Calculated properties

compound, space group, case, method, remark, result
Al2 Sc1 Zn1, No. 63, -, DFT-r2SCAN, -, scandium electric field gradient (Vzz) 1.57 ×10²¹ V/m²; asymmetry parameter of the electric field gradient at Sc 0.18; Sc quadrupolar coupling magnitude 8.35 MHz; highest-frequency Sc NQR line 1.78 MHz; zinc electric field gradient (Vzz) -1.66 ×10²¹ V/m²; asymmetry parameter of the electric field gradient at Zn 0.98
sulvanite-type copper vanadium selenide(100), -, "terminated by a half layer of Cu over 2 Se, from the bulk band edges", DFT-HSE06, -, conduction band minimum below the vacuum level 3.14 eV
Be2 S1 Se1, No. 115, -, r²SCAN+rVV10, -, calculated band gap 2.90 eV
CdS2, P-421m, -, DFT-HSE06, -, calculated band gap 2.27 eV
Bi1 Sb1 Se2 Te1, No. 160, "two-dimensional (2D) nanosheet, 1L", PET-OMat-S+D3(BJ) (machine-learned potential), -, enthalpy of formation -0.18 eV/atom
AgZnVO4, I-4, Nd on Ag's site, r²SCAN with HSE06 band edges, further charges may be stable, zero-phonon line for hole capture in charge state +1 2.30 eV; lattice relaxation energy for hole capture by the +1 charge state 0.54 eV; mean energy of the phonons coupled to hole capture by a centre of charge +1 77 meV; lower-bound Huang-Rhys factor for capture of a hole by the defect with charge +1 7.0; classical barrier height Eb for nonradiative h⁺ capture at q = +1 1.43 eV; peak emission energy Eem for hole capture at charge +1 (if radiative) 1.76 eV
amorphous Ge23Sb23Se29Te25, -, -, r²SCAN+rVV10, a learned potential made the glass, mass density ρm 5.31 g/cc
Ba1 N8 Sr1 V4, No. 162, at T = 600 K, DFT-r2SCAN, -, wavenumber below which vibrational modes carry 50% of the heat current 62 cm-1; wavenumber below which vibrational modes carry 90% of the heat current 360 cm-1
B1 Ca3 Ir2, No. 15, "neutral calcium vacancy (V_Ca) (3-fold site), 24-atom supercell", DFT (LDA), -, D(E) averaged from about 0.4 eV below to about 0.4 eV above EF 0.402 states/eV per atom
Mn6 O12 Sr1, No. 12, -, r²SCAN+U, -, shear modulus of elasticity 56.9 GPa; E-modulus 150 GPa; transverse contraction ratio 0.32; crystallographic density Dx 4.89 g/cc; B 125 GPa; universal anisotropy 1.3
As1 P1 Si1 Zn1, No. 9, -, DFT-r2SCAN, signs depend on the cell's orientation, SHG coefficient d31 -66.3 pm/V; SHG coefficient d32 66.3 pm/V; SHG coefficient d11 12.2 pm/V; SHG coefficient d13 -2.49 pm/V; SHG coefficient d12 -2.05 pm/V; SHG coefficient d33 0.59 pm/V
Cl2 Hg2 O2 Sr1, No. 14, "oxygen vacancy (V_O), site multiplicity 4, Wyckoff letter e, coordinates 0.15 0.68 0.73", DFT-HSE06, further charges may be stable, (0/2+) charge transition level above the VBM 1.46 eV; (0/2+) charge transition level below the CBM 1.62 eV